Computed values

r2SCAN predicts that a (103) slab of samarium copper antimonide SmCuSb2 in P4/nmm, no. 129 has an electron work function of 4.19 eV. r2SCAN+SOC predicts that the (100) surface of LuZnSn2 in P4/nmm (4.3 Å film) has an electron work function of 4.13 eV.